First-principles data

When La4NiMn3O12 (P-1, No. 2) is calculated with r2SCAN+U fit to orders, Monte Carlo, the Curie temperature T_C by total-energy mapping is 655 K.